PET-OMat-S (machine-learned potential) predicts that Li12Mn4SO11 (Amm2) (remark: not the ground state) has a unit cell volume (56 atoms) of 621.5 Å³.